Simulation summary

Task: estimate the r2SCAN result for LiCaNiH6 [F-43m].
Answer: conventional cell volume (36 atoms) 306.7 Å³

Q: What does PET-OMAD-S (machine-learned potential) give for Cu2CdSiSe2Te2 [C2]?
A: The cell volume V (16 atoms) is 392.6 Å³.

Task: estimate the r2SCAN+rVV10 result for Ba2La8Al2Sb2O3 [P4/mmm].
Answer: unit cell volume 953.7 Å³ and number of atoms in the cell 34

Task: estimate the r2SCAN result for SrLaMnNbO6 [Pc].
Answer: volume of the unit cell (20 atoms) 263.4 Å³ and volume per atom 13.17 Å³